| Formula | Space group | Method | Result |
|---|---|---|---|
| Mg-Zr-In compound Mg2ZrIn5 | #21 | MACE-MPA-0 (machine-learned potential) | unit cell volume (Z = 2) 376.3 Å³ |
| SnS2 | Pa-3 | vdW-DF3-opt1 | unit cell volume (Z = 4) 254.0 Å³ |
| Nb6ON5 | I4/mmm | PBEsol | unit cell volume (Z = 2) 299.2 Å³ |
| BaGa4Al3 | P4/mmm | vdW-DF-C09 | unit cell volume (Z = 1) 172.9 Å³ |
| α-PbO2-type SnO2 | - | AM05 | unit cell volume 143.9 Å³; number of atoms in the cell 12 |
| U3Zr4P8 | R-3m | r2SCAN | unit cell volume (hexagonal axes, Z = 3) 958.0 Å³ |
| BaFeSi4O10 | P4/nmm | r2SCAN+U | unit cell volume 460.2 Å³; number of atoms in the cell 32; volume per atom 14.38 Å³ |
| copper indium aluminum selenide Cu2InAlSe4 | #82 | PET-MAD-S 1.6 (machine-learned potential) | unit cell volume (16 atoms) 369.2 Å³ |
| yttrium tungsten nitride YWN3 | #15 | HSE06 | unit cell volume (Z = 8) 609.6 Å³ |
| Pa2MgSb2N2 | C2/m | r2SCAN | unit cell volume (14 atoms) 284.6 Å³ |
| vanadium tungsten nitride VW2N3 | #190 | PBEsol | unit cell volume (Z = 2) 114.6 Å³ |
| Ba2MgSeO6 | #225 | r2SCAN | unit cell volume (Z = 4) 504.9 Å³ |
| Ag2Ga2SSe3 | #5 | PBEsol | unit cell volume (16 atoms) 372.8 Å³ |
| pyrite PtN2 | - | HSE06 | unit cell volume (Z = 4) 109.5 Å³ |
| potassium tin antimonide KSnSb | #186 | r2SCAN | unit cell volume (Z = 2) 220.7 Å³ |
| cadmium bismuth chloride Cd2BiCl | #160 | PBEsol | unit cell volume (hexagonal axes) 408.1 Å³; number of atoms in the cell 12; volume per atom 34.01 Å³ |